DFT results

Formula & Symmetry & Functional & Result \\
\hline
K2PdRh2O6 & C2/m & r²SCAN & conduction-band effective mass 8° off the bc-plane normal 2.9 m_0; electron mass parallel to the b-axis 3.5 m_0; electron effective mass me* at 8° from c 7.5 m_0 \\
C8H15NO6 & P21 & r²SCAN+rVV10 & conduction-band effective mass 4° off the bc-plane normal 6.3 m_0; electron effective mass me* at 4° from c 17 m_0; electron mass parallel to the b-axis 50 m_0 \\
hafnium disulfide & R-3m & r²SCAN+rVV10 & electron effective mass in the ab plane 0.41 m_0; effective electron mass in the c direction 0.83 m_0 \\
Li3US4 & I4/mmm & r²SCAN & electron effective mass in the ab plane 3.4 m_0; effective electron mass in the c direction 13 m_0 \\
AgInSiS4 & I-4 & r²SCAN & electron effective mass in the ab plane 0.27 m_0; effective electron mass in the c direction 0.37 m_0 \\
La4Si2O7Se3 & I41/amd & r²SCAN & electron effective mass in the ab plane 6.8 m_0; effective electron mass in the c direction 1.8 m_0 \\
Li2Dy2ZrS6 & C2/m & r²SCAN & electron effective mass in a direction tilted 3 degrees from the perpendicular to the ab plane 0.80 m_0; me* perpendicular to that axis 0.55 m_0 \\
CaMgSn2Se4 & P2/m & r²SCAN+rVV10 & conduction-band effective mass 2° off the bc-plane normal 0.22 m_0; electron effective mass me* at 2° from c 0.27 m_0; electron mass parallel to the b-axis 0.39 m_0 \\
Na3PrCl6 & R3 & r²SCAN+rVV10 & electron effective mass in the ab plane 3.5 m_0; effective electron mass in the c direction 10 m_0 \\
CaAg2HgCl6 & R3 & r²SCAN+rVV10 & electron effective mass in the ab plane 0.50 m_0; effective electron mass in the c direction 0.56 m_0 \\
FrHF2 & I4/mcm & r²SCAN & electron effective mass in the ab plane 0.39 m_0; effective electron mass in the c direction 0.54 m_0 \\
Sr2PmPaS6 & P21/c & r²SCAN+rVV10 & a-axis electron effective mass 35 m_0 \\
C12H13NO & P21 & r²SCAN+rVV10 & electron effective mass in a direction tilted 3 degrees from the a axis 1.5 m_0; electron mass parallel to the b-axis 1.9 m_0; electron effective mass in a direction tilted 3 degrees from the perpendicular to the ab plane 12 m_0 \\
NiCoGaO4 & P4122 & r²SCAN+U & electron effective mass in the ab plane 0.91 m_0; effective electron mass in the c direction 6.0 m_0 \\
CoHfF6 & C2/m & r²SCAN+U+rVV10 & a-axis electron effective mass 8.1 m_0 \\
Ag2MgSnSe4 & I-42m & r²SCAN+rVV10 & electron effective mass in the ab plane 0.11 m_0; effective electron mass in the c direction 0.15 m_0 \\
NaGaF4 & Pbcn & r²SCAN & electron mass parallel to the b-axis 0.54 m_0; a-axis electron effective mass 0.60 m_0; effective electron mass in the c direction 0.63 m_0 \\
BaGd2PdO5 & P4/mbm & r²SCAN & electron effective mass in the ab plane 4.5 m_0; effective electron mass in the c direction 2.1 m_0 \\
MgMnTe2 & P-4m2 & r²SCAN+rVV10 & electron effective mass in the ab plane 1.3 m_0; effective electron mass in the c direction 5.8 m_0 \\
La3BiTe6 & Cmc21 & r²SCAN+rVV10 & a-axis electron effective mass 0.40 m_0; electron mass parallel to the b-axis 0.52 m_0; effective electron mass in the c direction 1.0 m_0 \\
K3LaCe2S6 & C2/m & r²SCAN+rVV10 & electron effective mass in a direction tilted 2 degrees from the perpendicular to the ab plane 2.2 m_0; electron effective mass in a direction tilted 2 degrees from the a axis 3.5 m_0; electron mass parallel to the b-axis 3.6 m_0 \\
Li2AgPtF8 & Cmmm & r²SCAN & a-axis electron effective mass 11 m_0; electron mass parallel to the b-axis 50 m_0 \\
Rb3MgBr5 & I4/mcm & r²SCAN+rVV10 & electron effective mass in the ab plane 0.36 m_0; effective electron mass in the c direction 0.35 m_0 \\
Sr3TaAs3O & Pnma & r²SCAN+rVV10 & a-axis electron effective mass 0.66 m_0; electron mass parallel to the b-axis 0.72 m_0; effective electron mass in the c direction 1.1 m_0 \\
Hg2P3Cl & C2/c & r²SCAN & electron mass 15° off the [101] direction 0.31 m_0; electron mass 16° off the [10−1] direction 0.41 m_0; electron mass parallel to the b-axis 0.45 m_0 \\
Cs2Mn3S4 & Ibam & r²SCAN+rVV10 & a-axis electron effective mass 2.0 m_0; electron mass parallel to the b-axis 5.7 m_0; effective electron mass in the c direction 11 m_0 \\
CsCO2N6 & P21/c & r²SCAN & electron mass 25° off the [101] direction 16 m_0; effective mass of electrons in the [10−1] direction 47 m_0 \\
BaS2F10 & C2/c & r²SCAN+rVV10 & electron mass parallel to the b-axis 3.5 m_0; electron effective mass in a direction tilted 6 degrees from the a axis 5.6 m_0; electron effective mass in a direction tilted 6 degrees from the perpendicular to the ab plane 46 m_0 \\
U(PO4)(OH) & Cmce & r²SCAN+U & a-axis electron effective mass 8.1 m_0; effective electron mass in the c direction 43 m_0 \\
Pd(AsF6)2 & P-1 & r²SCAN+rVV10 & a-axis electron effective mass 9.3 m_0 \\
C8H8N2S2 & P21/c & r²SCAN+rVV10 & electron mass 11° off the [10−1] direction 2.0 m_0; electron mass parallel to the b-axis 8.5 m_0; conduction-band effective mass 26° off the bc-plane normal 30 m_0 \\
C8H4F4N2O4 & C2/c & r²SCAN+rVV10 & electron effective mass in a direction tilted 7 degrees from the perpendicular to the ab plane 5.3 m_0; electron effective mass in a direction tilted 7 degrees from the a axis 10 m_0; electron mass parallel to the b-axis 12 m_0 \\